PET-MAD-S 1.6 (machine-learned potential) predicts that rhombohedral RbBe₂BO₃F₂ (R32) has a cell volume V (hexagonal axes, Z = 3) of 337.7 Å³.

DFT (r2SCAN) predicts that hexagonal InGaTe₃ (P6₃/mmc) has a cell volume V (Z = 2) of 322.8 Å³ and a volume per atom of 32.28 Å³.

r²SCAN+D3(BJ) predicts that beta-KrF2 (P42/mnm) has a cell volume V (Z = 2) of 118.8 Å³.

DFT (PBEsol) predicts that Sc6PtAl2 (P-62m) has a cell volume V of 187.8 Å³, a number of atoms in the cell of 9 and a volume per atom of 20.87 Å³.

MACE-MPA-0 (machine-learned potential) gives tetragonal Sn₂NbPbO₆ (P4mm) a cell volume V of 154.1 Å³ and a number of atoms in the cell of 10.

PET-OMAD-S (machine-learned potential) predicts that rhombohedral Ga₃Al₂P₃N₂ (R3m) has a cell volume V (hexagonal axes, 30 atoms) of 488.6 Å³ and a volume per atom of 16.29 Å³.

DFT (r2SCAN) gives NaCuCoS2 (P3m1) a cell volume V (Z = 1) of 86.00 Å³ and a volume per atom of 17.20 Å³.

DFT (PBEsol) predicts that tetragonal Au₂CdSiTe₄ (I4̄2m) has a cell volume V of 482.8 Å³ and a number of atoms in the cell of 16.

DFT (r2SCAN) predicts that cubic Y₄PtCd (F4̄3m) has a cell volume V (96 atoms) of 2580 Å³.

hybrid DFT (HSE06) predicts that rhombohedral La₂GaNiO₆ (R3̄) has a cell volume V (hexagonal axes, Z = 3) of 346.3 Å³.

DFT (PBE) predicts that chalcopyrite silver selenogallate has a cell volume V (Z = 4) of 412.2 Å³ and a volume per atom of 25.76 Å³.

r²SCAN+U gives triclinic PbCuF₅ (P1̄) a cell volume V of 204.8 Å³, a number of formula units Z of 2 and a volume per atom of 14.63 Å³.

MACE-MPA-0 (machine-learned potential) gives monoclinic FeNi₂B₃ (C2/m) a cell volume V of 190.1 Å³ and a number of atoms in the cell of 24.

DFT (PBEsol) predicts that Hf4ZrN5 (R-3m) has a cell volume V (hexagonal axes, 30 atoms) of 342.6 Å³.

MACE-MPA-0 (machine-learned potential) predicts that monoclinic CaZrP₂O₈ (C2/m) has a cell volume V of 332.3 Å³, a number of atoms in the cell of 24 and a volume per atom of 13.84 Å³.

MACE-MPA-0 (machine-learned potential) predicts that cubic La₄AsN₃ (Pm3̄m) has a cell volume V (8 atoms) of 172.3 Å³.